Calculated properties

the Bethe-Salpeter equation (on r2SCAN's bands, from G0W0's gap) run on Li9NS3 (Pm-3m) finished: calculated photon energy of the first bright exciton (counted from G0W0's gap) = 4.01 eV
DFT-PBEsol run on titanium molybdenum boride TiMo2B6 (R-3m) finished: longitudinal speed of sound in a polycrystal = 9.178 km/s, transverse speed of sound in a polycrystal = 5.434 km/s, elastic Debye temperature = 877.2 K
DFT-HSE06 run on Ho2(BF4)3F3 (P63/mmc) (remark: 4f levels left out) finished: calculated least direct gap = 8.98 eV
DFT-PBEsol run on zinc-blende AlSb, +1% (001) biaxial strain finished: shear modulus (Hill average) = 29.05 GPa, Young's modulus (Hill average) = 73.40 GPa, energy relative to the unstrained cell = 1.372 meV/atom, mean in-plane stress, positive in tension = 0.782 GPa, Poisson's ratio (Hill average) = 0.264 [experiment: unstrained AlSb (F-43m): Young's modulus = 83 GPa (polycrystal, 298 K), Poisson's ratio = 0.26 (polycrystal, 298 K); unstrained AlSb (zincblende, F-43m): shear modulus = 31.1 GPa (isotropic polycrystal average)]
r2SCANh run on BS2 (Cm) finished: energy of formation = -0.4 eV per atom
VASP (PBEsol with hybrid band edges) run on phosphorus-doped CdTe containing 50 mol% ZnTe, with a dopant concentration of 10^18.13 cm⁻³, after growth in 10^0 bar of hydrogen at 750 °C and anion share 0.15 followed by annealing at 400 °C finished: log10 of the holes per cm³ = 17.91, acceptor level = 0.0472 eV, log10 of the compensating charge per cm³ = 17.28, supersaturation = -0.160 eV
PBEsol+DMFT at 600 K with a fixed double counting run on KCo2Se2 (I4/mmm), double counting: fixed, kelvin: 600 finished: magnetic ions' share of the states at the poorer edge of the gap by DMFT, taken as 0 if there is no gap or a wide band sets it = 0.0 %
DFT-PBEsol run on CdZnS2 (P-4m2) finished: bulk modulus = 70 GPa